Computed values

When Al2RhLi [Fm-3m, #225] is calculated with DFT-PBEsol, the B0 is 129 GPa.

When AgCu4Lu [F-43m, #216] is calculated with DFT (r2SCAN), the average volume per atom is 14.4 Å³ per atom.

When a neutral aluminum-on-indium antisite in AlInPAs [P3m1, #156] (pure-element reservoirs, 36-atom supercell) is calculated with PET-OMat-S (machine-learned potential), the defect formation enthalpy ΔHf is -0.78 eV.

When Zn2MgS3 [I-4m2, #119] is calculated with HSE06@PBE, the computed Eg (direct) is 3.653 eV.

When BiSrLi [Pnma, #62] is calculated with hybrid DFT (HSE06), the total magnetic moment per atom is 0.00 Bohr magnetons per atom.

When B2 BeNi is calculated with DFT-PBEsol, the electrical resistivity at 300 K is 6.5 μΩ·cm.

When Pt6GdKB2 [P6/mmm, #191] is calculated with DFT (r2SCAN), the G-modulus is 31 GPa and the Young's modulus of elasticity is 76 GPa.

When Sn2MgCaO6 [R3, #146] is calculated with DFT (r2SCAN), the largest principal effective mass of holes is 7.30 m_e, the vertical energy spacing from the valence band edge to the next band below is 0.20 eV, the closest approach in energy of the next band to the lowest conduction band in the vicinity of the CBM is 3.38 eV, the smallest energy separation to the next band among states near the valence band maximum is 0.02 eV, the abs(Ec↑ − Ec↓) is 0.00 eV and the energy separation between the VBM and the opposite-spin valence band edge is 0.00 eV.